Calculated properties

At the r2SCAN+rVV10 level, RbTlPuCl6 (P-31c, trigonal) shows a volume of 33.5 Å³ per atom. According to HSE06, Mg2Pd2Si (C2/c, monoclinic) has a calculated band gap of 0.00 eV. At the r2SCAN level, InB3N4 (Amm2, orthorhombic) (-0.75% isotropic strain within the (010) plane) (remark: doubtful: two programs disagree under PBEsol) shows a mean electron mass of 0.38 electron masses. At the r2SCAN level, CrTi6S12 (C2/m, monoclinic) shows a largest spin moment within a sphere of 3.03 μB. At the r2SCAN level, KBaInWO6 (F-43m, cubic) shows an energy of formation of -2.48 eV per atom. At the r2SCAN level, SrAg2CuF6 (P21/c, monoclinic) shows a gap slope with pressure of -53.6 meV/GPa, a calculated gap slope with log volume of 3.44 eV, a calculated least direct gap slope with log volume of 3.36 eV, a log moment slope with log volume of 0.10 and a hydrostatic bulk modulus of 64.1 GPa. According to r2SCAN+U, RbSrMoF6 (Imma, orthorhombic) has a volume of 17.9 Å³ per atom. According to r2SCAN, gadolinium-155 Mössbauer spectra of GdY15O24 (C2, monoclinic) has an isomer shift against a source in SmPd3 (Gd) of 0.48 mm/s, a quadrupole coupling (Gd) of -6.25 mm/s, a field gradient Vzz (Gd) of -14.2 ×10²¹ V/m² and a field gradient's asymmetry (Gd) of 0.48. At the r2SCAN+rVV10 level, Rb2HoYS4 (P2/m, monoclinic) (remark: 4f levels left out) shows an energy above hull of 0.0 meV/atom and a density of 4.29 g/cm³. According to PBEsol, RuNi2Cu (P-6m2) has a bulk modulus of 232 GPa. According to PBEsol, Y3PdHg2 (P-3m1, trigonal) has an elastic constant C33 of 136.7 GPa, an elastic constant C44 of 27.83 GPa, a Poisson's ratio (Hill average) of 0.332, a longitudinal speed of sound in a polycrystal of 3.668 km/s, a transverse speed of sound in a polycrystal of 1.841 km/s and an elastic Debye temperature of 215.3 K. At the r2SCAN+rVV10 level, LiGeTe2 (P-1, triclinic) shows an elastic constant (C45) of 1.0 GPa, an elastic constant (C46) of -1.8 GPa and an elastic constant (C56) of -1.6 GPa.